{"compound": "lithium silver germanide Li2Ag2Ge", "space_group": "R-3m, no. 166", "system": "(01-12) surface plane", "method": "RPBE", "H adsorption energy (RPBE) [eV]": -0.03, "adsorption energy of CH3 calculated with the RPBE functional [eV]": 0.90, "RPBE adsorption energy of H relative to that of CH3 [eV]": -0.94}